According to r2SCAN+U, MgMn4Si8O22 in P1 has a convex hull distance ΔE_hull of 73 meV per atom and a ρ_calc of 3.25 g cm⁻³.
At the G0W0@r2SCAN level, Y₄GaN₃ in No. 194 shows a τe at 2 eV (G₀W₀) of 5.6 fs, an electron λ_inel (2 eV, G₀W₀) of 2.6 nm and an electron λ_inel (5 eV, G₀W₀) of 0.8 nm.
According to r2SCAN+U, RbYPuCl₆ in No. 163 has a convex hull distance ΔE_hull of 17 meV per atom and a ρ_calc of 3.32 g cm⁻³.
According to BLYP, PtPd₃Ge₂Si₂ in No. 38 (remark: doubtful: it includes the strain energy of another functional's geometry) has a formation enthalpy of -0.21 eV per atom.
According to LDA, Bi₂TeS in No. 160 has a calculated band gap of 0.00 eV.
At the r2SCAN+rVV10 level, tetragonal CuAlSe₂(110) grown on cubic NaCl(110) shows a work of separation of 0.687 J/m², a minimum interfacial distance of 2.30 Å and an interface dipole (ID) of 1.84 eV.
According to r2SCAN, Sc3Ag3Au2 in P-62m has an Im ε_inter at ħω = 0.5 eV of 81, an Im ε_inter at ħω = 0.75 eV of 61, an Im ε_inter at ħω = 1 eV of 46, an Im ε_inter at ħω = 1.25 eV of 22, an Im ε_inter at ħω = 1.5 eV of 15 and an Im ε_inter at ħω = 2 eV of 15.
According to Boltzmann equation in r2SCAN+rVV10, MgBePb₂As₄ in No. 82 has a relative coherence contribution to the lattice thermal conductivity at 300 K (BTE, r2SCAN) of 0.48 % and a mean relative phonon linewidth at 300 K (BTE, r2SCAN) of 0.84 %.
At the HSE06+SOC level, electrons in the conduction band of NaCa₂IO₆ in No. 14 shows a thermopower at 900 K for a doping level of 1e+18 cm⁻³ of -587 uV/K, a thermopower at 900 K for a doping level of 1e+19 cm⁻³ of -390 uV/K, a thermopower at 900 K for a doping level of 1e+20 cm⁻³ of -202 uV/K and a thermopower at 900 K for a doping level of 1e+21 cm⁻³ of -64 uV/K.
At the r2SCAN+rVV10 level, Cu(O2)F in C2221 (at 600 K) shows a median phonon group velocity (heat-carrying modes, κ_max direction) of 3.8 km s⁻¹ and a κ-weighted median phonon lifetime for transport along the most conductive direction of 2.1 ps.
At the r2SCAN+rVV10 level, BaYCuTeS2 in Cmcm (remark: elastically unstable) shows a C11 of 119 GPa, a C12 of 33.2 GPa, a C13 of 13.5 GPa, a C22 of 63.0 GPa, a C23 of 21.4 GPa and a C33 of 85.8 GPa.
According to r2SCAN, ZrPt₂Zn₂ in No. 139 has a width of the photon-energy range with hyperbolic dispersion of 0.00 eV and an average interband ε₂ between 800 and 2500 nm of 33.
At the PBEsol level, MgCd4SeS4 in I-4 shows a harmonic mean of the directional hole effective masses of 0.365 m_e, an isotropic shear modulus μ (Hill approximation) of 17.12 GPa, a polycrystalline Young's modulus (Hill) of 46.78 GPa, a C11 of 76.77 GPa, a C12 of 46.35 GPa and a C13 of 51.97 GPa.
According to SevenNet-l3i5 (machine-learned potential), Ba₃Mn₂O₇ in No. 44 (remark: doubtful; without LO-TO splitting) has an ω_max(Γ) of 470 cm^-1.
At the r2SCAN level, CuRhTe₄ in No. 14 shows a shear modulus G of 42 GPa and a tensile modulus of 106 GPa.
According to r2SCAN, Y₆HfS₈ in No. 225 has a spectral reflectance R(λ) at 450 nm of 11 %, a spectral reflectance R(λ) at 550 nm of 40 %, a spectral reflectance R(λ) at 633 nm of 62 % and a spectral reflectance R(λ) at 650 nm of 67 %.